| formula | symmetry | case | theory | surface ionization energy [eV] |
|---|---|---|---|---|
| CdGeO$_3$ ilmenite(01$\bar{1}$2) surface | R$\bar{3}$ | O-terminated, with CdO beneath, from the bulk band edges | HSE06 | 7.70 |